Computed values

Ge1 Hf1 O4 [No. 125] | DFT (PBEsol) | conventional cell volume (12 atoms): 121.7 Å³
Al3 La1 Pt2 [No. 12] | DFT (r2SCAN) | conventional cell volume (Z = 6): 681.5 Å³
Mg3 Mn1 Ni3 O8 [No. 166] | r²SCAN+U | conventional cell volume (hexagonal axes): 437.0 Å³ | number of formula units Z: 3
As1 Mg1 Pt1 [No. 216] | PET-OMat-S (machine-learned potential) | conventional cell volume (12 atoms): 230.1 Å³
YRh3 [P63/mmc] | DFT (r2SCAN) | conventional cell volume (Z = 6): 410.4 Å³
Cl3 Lu1 [No. 59] | vdW-DF | conventional cell volume: 224.7 Å³ | number of formula units Z: 2
B1 Hf4 Mo2 N1 [No. 164] | PET-OMAD-S (machine-learned potential) | conventional cell volume: 125.0 Å³ | number of formula units Z: 1
Ca4 I5 P1 [No. 139] | DFT (LDA) | conventional cell volume (Z = 2): 729.4 Å³ | volume per atom: 36.47 Å³
Ge2 O5 Zn1 [No. 63] | hybrid DFT (HSE06) | conventional cell volume (Z = 4): 340.8 Å³
As1 Cd1 F1 O2 [No. 129] | DFT (r2SCAN) | conventional cell volume (10 atoms): 132.5 Å³ | volume per atom: 13.25 Å³
Al1 Ga3 N3 Sb1 [No. 8] | hybrid DFT (HSE06) | conventional cell volume (Z = 2): 270.7 Å³ | volume per atom: 16.92 Å³
Pt2Pd2GeSi3 [Pm] | PET-OMat-S (machine-learned potential) | conventional cell volume (8 atoms): 125.0 Å³
Ti1 W3 [No. 12] | hybrid DFT (HSE06) | conventional cell volume (8 atoms): 126.1 Å³
rhombohedral BaTiO3 [R3m] | r²SCAN+rVV10 | conventional cell volume (hexagonal axes): 192.6 Å³ | number of atoms in the cell: 15 | volume per atom: 12.84 Å³
Be1 F4 Sn1 [No. 11] | HSE06+D3 | conventional cell volume (Z = 2): 171.8 Å³
LiBH4 [Pnma] | DFT (r2SCAN) | conventional cell volume: 205.7 Å³ | number of formula units Z: 4